* Ba<sub>3</sub>Br<sub>4</sub>F<sub>4</sub>Pb in No. 99: r²SCAN+rVV10 electrons per atom (filled shells, Ba 5p) 6.0, band centre from the valence band top (filled shells, Ba 5p) -10.32 eV, electrons per atom (filled shells, Pb 6s) 1.9, band centre from the valence band top (filled shells, Pb 6s) -5.61 eV, electrons per atom (filled shells, Pb 6p) 0.9, band centre from the valence band top (filled shells, Pb 6p) -2.61 eV